RhTa3Ti2 in C2/m, #12 by r²SCAN -> absorptive part of the interband relative permittivity at 0.5 eV 101, absorptive part of the interband relative permittivity at 0.75 eV 65, absorptive part of the interband relative permittivity at 1 eV 49, absorptive part of the interband relative permittivity at 1.25 eV 41, absorptive part of the interband relative permittivity at 1.5 eV 35, absorptive part of the interband relative permittivity at 2 eV 25
AlSr in R-3m, #166 by r²SCAN+rVV10 -> absorptive part of the interband relative permittivity at 0.5 eV 50, absorptive part of the interband relative permittivity at 0.75 eV 25, absorptive part of the interband relative permittivity at 1 eV 15, absorptive part of the interband relative permittivity at 1.25 eV 11, absorptive part of the interband relative permittivity at 1.5 eV 17, absorptive part of the interband relative permittivity at 2 eV 15
Ir5WNb4 in P4/mmm, #123 by r²SCAN -> absorptive part of the interband relative permittivity at 3 eV 26, absorptive part of the interband relative permittivity at 5 eV 14
YNiGe3 in Cmmm by r²SCAN -> absorptive part of the interband relative permittivity at 0.5 eV 32, absorptive part of the interband relative permittivity at 0.75 eV 27, absorptive part of the interband relative permittivity at 1 eV 22, absorptive part of the interband relative permittivity at 1.25 eV 27, absorptive part of the interband relative permittivity at 1.5 eV 25, absorptive part of the interband relative permittivity at 2 eV 21
TiNi2Ge in P63/mmc, #194 by r²SCAN -> absorptive part of the interband relative permittivity at 0.5 eV 7.1, absorptive part of the interband relative permittivity at 0.75 eV 16, absorptive part of the interband relative permittivity at 1 eV 40, absorptive part of the interband relative permittivity at 1.25 eV 23, absorptive part of the interband relative permittivity at 1.5 eV 19, absorptive part of the interband relative permittivity at 2 eV 24
In3Mg9Sr in C2/m, #12 by r²SCAN -> absorptive part of the interband relative permittivity at 3 eV 6.4, absorptive part of the interband relative permittivity at 5 eV 1.5
NiGeAs4 in P21/c, #14 by r²SCAN -> absorptive part of the interband relative permittivity at 3 eV 22, absorptive part of the interband relative permittivity at 5 eV 8.1
Zn5AuRh6 in Immm, #71 by r²SCAN -> absorptive part of the interband relative permittivity at 3 eV 12, absorptive part of the interband relative permittivity at 5 eV 6.1
VTiCu6Se8 in P-4m2, #115 by r²SCAN -> absorptive part of the interband relative permittivity at 3 eV 10, absorptive part of the interband relative permittivity at 5 eV 4.4
Al5Mg3Sr4 in P63/mmc, #194 by r²SCAN -> absorptive part of the interband relative permittivity at 0.5 eV 63, absorptive part of the interband relative permittivity at 0.75 eV 49, absorptive part of the interband relative permittivity at 1 eV 47, absorptive part of the interband relative permittivity at 1.25 eV 39, absorptive part of the interband relative permittivity at 1.5 eV 30, absorptive part of the interband relative permittivity at 2 eV 20
AuPd9Sc2 in P4/mmm, #123 by r²SCAN -> absorptive part of the interband relative permittivity at 3 eV 15, absorptive part of the interband relative permittivity at 5 eV 6.6
RuTa4C2 in Cmcm, #63 by r²SCAN -> absorptive part of the interband relative permittivity at 0.5 eV 59, absorptive part of the interband relative permittivity at 0.75 eV 49, absorptive part of the interband relative permittivity at 1 eV 40, absorptive part of the interband relative permittivity at 1.25 eV 31, absorptive part of the interband relative permittivity at 1.5 eV 26, absorptive part of the interband relative permittivity at 2 eV 22
Co4Ba3Si16 in I4/mmm, #139 by r²SCAN -> absorptive part of the interband relative permittivity at 3 eV 17, absorptive part of the interband relative permittivity at 5 eV 11
Cu3NiY4 in Pmm2, #25 by r²SCAN -> absorptive part of the interband relative permittivity at 0.5 eV 65, absorptive part of the interband relative permittivity at 0.75 eV 55, absorptive part of the interband relative permittivity at 1 eV 38, absorptive part of the interband relative permittivity at 1.25 eV 29, absorptive part of the interband relative permittivity at 1.5 eV 23, absorptive part of the interband relative permittivity at 2 eV 15
Mn3NiIr4 in Pmmm by r²SCAN -> absorptive part of the interband relative permittivity at 0.5 eV 93, absorptive part of the interband relative permittivity at 0.75 eV 66, absorptive part of the interband relative permittivity at 1 eV 48, absorptive part of the interband relative permittivity at 1.25 eV 38, absorptive part of the interband relative permittivity at 1.5 eV 34, absorptive part of the interband relative permittivity at 2 eV 39
Ca4IrZn3 in Pmm2 by r²SCAN -> absorptive part of the interband relative permittivity at 3 eV 6.1, absorptive part of the interband relative permittivity at 5 eV 3.4
Bi5GaSr2 in I4mm, #107 by r²SCAN+rVV10 -> absorptive part of the interband relative permittivity at 3 eV 7.8, absorptive part of the interband relative permittivity at 5 eV 5.4
PdBiCa2O6 in P21/c, #14 by r²SCAN -> absorptive part of the interband relative permittivity at 3 eV 6.6, absorptive part of the interband relative permittivity at 5 eV 3.0
ZrGeAs in P4/nmm by r²SCAN -> absorptive part of the interband relative permittivity at 3 eV 19, absorptive part of the interband relative permittivity at 5 eV 16
CuBa in Pnma, #62 by r²SCAN -> absorptive part of the interband relative permittivity at 0.5 eV 46, absorptive part of the interband relative permittivity at 0.75 eV 43, absorptive part of the interband relative permittivity at 1 eV 30, absorptive part of the interband relative permittivity at 1.25 eV 23, absorptive part of the interband relative permittivity at 1.5 eV 16, absorptive part of the interband relative permittivity at 2 eV 10
CaSb2 in Cmcm, #63 by r²SCAN+rVV10 -> absorptive part of the interband relative permittivity at 0.5 eV 46, absorptive part of the interband relative permittivity at 0.75 eV 41, absorptive part of the interband relative permittivity at 1 eV 29, absorptive part of the interband relative permittivity at 1.25 eV 22, absorptive part of the interband relative permittivity at 1.5 eV 18, absorptive part of the interband relative permittivity at 2 eV 14
Rh8Fe in I4/mmm, #139 by r²SCAN -> absorptive part of the interband relative permittivity at 3 eV 16, absorptive part of the interband relative permittivity at 5 eV 4.1
La2Ir2Ga in C2/c by r²SCAN -> absorptive part of the interband relative permittivity at 0.5 eV 71, absorptive part of the interband relative permittivity at 0.75 eV 46, absorptive part of the interband relative permittivity at 1 eV 34, absorptive part of the interband relative permittivity at 1.25 eV 31, absorptive part of the interband relative permittivity at 1.5 eV 25, absorptive part of the interband relative permittivity at 2 eV 18
TaVW in Imma by r²SCAN -> absorptive part of the interband relative permittivity at 0.5 eV 19, absorptive part of the interband relative permittivity at 0.75 eV 15, absorptive part of the interband relative permittivity at 1 eV 26, absorptive part of the interband relative permittivity at 1.25 eV 32, absorptive part of the interband relative permittivity at 1.5 eV 34, absorptive part of the interband relative permittivity at 2 eV 37
Co3La in R-3m, #166 by r²SCAN -> absorptive part of the interband relative permittivity at 3 eV 17, absorptive part of the interband relative permittivity at 5 eV 5.6
RhRuZr2 in P4/mmm, #123 by r²SCAN -> absorptive part of the interband relative permittivity at 3 eV 15, absorptive part of the interband relative permittivity at 5 eV 13
SnCu2Ca2 in C2/c, #15 by r²SCAN -> absorptive part of the interband relative permittivity at 0.5 eV 48, absorptive part of the interband relative permittivity at 0.75 eV 54, absorptive part of the interband relative permittivity at 1 eV 47, absorptive part of the interband relative permittivity at 1.25 eV 32, absorptive part of the interband relative permittivity at 1.5 eV 25, absorptive part of the interband relative permittivity at 2 eV 18
Ga2Pd in Cmce, #64 by r²SCAN -> absorptive part of the interband relative permittivity at 0.5 eV 89, absorptive part of the interband relative permittivity at 0.75 eV 55, absorptive part of the interband relative permittivity at 1 eV 34, absorptive part of the interband relative permittivity at 1.25 eV 26, absorptive part of the interband relative permittivity at 1.5 eV 19, absorptive part of the interband relative permittivity at 2 eV 12
Al8ZrLa3 in R3m, #160 by r²SCAN -> absorptive part of the interband relative permittivity at 0.5 eV 72, absorptive part of the interband relative permittivity at 0.75 eV 62, absorptive part of the interband relative permittivity at 1 eV 46, absorptive part of the interband relative permittivity at 1.25 eV 39, absorptive part of the interband relative permittivity at 1.5 eV 37, absorptive part of the interband relative permittivity at 2 eV 28
AlInScY in F-43m, #216 by r²SCAN -> absorptive part of the interband relative permittivity at 3 eV 15, absorptive part of the interband relative permittivity at 5 eV 7.0
Zn3Pd2Sc in P6/mmm, #191 by r²SCAN -> absorptive part of the interband relative permittivity at 3 eV 13, absorptive part of the interband relative permittivity at 5 eV 4.4
Y2MgPt4Al3 in P-4m2 by r²SCAN -> absorptive part of the interband relative permittivity at 0.5 eV 92, absorptive part of the interband relative permittivity at 0.75 eV 52, absorptive part of the interband relative permittivity at 1 eV 36, absorptive part of the interband relative permittivity at 1.25 eV 23, absorptive part of the interband relative permittivity at 1.5 eV 18, absorptive part of the interband relative permittivity at 2 eV 12